DFT results

With r2SCAN, harmonic, at constant volume, we obtain for rock-salt CaO (Fm-3m) a harmonic heat capacity at 298 K by r2SCAN of 41.8 J/(mol K). Experimentally, CaO (Fm-3m) has a heat capacity of 42 J/(mol K) (single crystal, 298 K). Calculations on CaHfCu$_{10}$ (Pmmm) with r2SCAN yield an energy above hull of 57 meV/atom, a cohesive energy of 4.02 eV/atom, a states at Fermi level of 0.53 per eV per atom, an unenhanced Sommerfeld coefficient of 14.9 mJ/(mol K²), a density of 8.39 g/cm³ and a formation energy with spin-orbit coupling of -0.067 eV/atom. With r2SCAN+rVV10, we obtain for Hf$_{2}$Sb$_{3}$Te (Cm) an energy above hull of 26 meV/atom, a cohesive energy of 4.65 eV/atom, a states at Fermi level of 0.38 per eV per atom, an unenhanced Sommerfeld coefficient of 5.46 mJ/(mol K²), a density of 9.58 g/cm³ and a formation energy with spin-orbit coupling of -0.601 eV/atom. Calculations on ScMgAl$_{2}$ (P4/mmm) with r2SCAN yield an energy above hull of 38 meV/atom, a cohesive energy of 3.59 eV/atom, a states at Fermi level of 0.30 per eV per atom, an unenhanced Sommerfeld coefficient of 2.80 mJ/(mol K²) and a density of 2.75 g/cm³.